Simulation summary

compound & symmetry & functional & remark & bulk over shear modulus & longitudinal sound speed [km/s] & transverse sound speed [km/s] & mean sound speed [km/s] & Debye temperature [K] & minimum lattice thermal conductivity [W/(m K)] \\
\hline
Ti4CuAu & P4/mmm, no. 123 & r2SCAN & metallic, and in good metals electrons carry most of the heat & 2.39 & 5.31 & 2.75 & 3.08 & 363 & 0.94 \\
Ag2ZrTe3 & C2/m, no. 12 & r²SCAN+rVV10 & - & 2.28 & 3.07 & 1.62 & 1.81 & 178 & 0.38 \\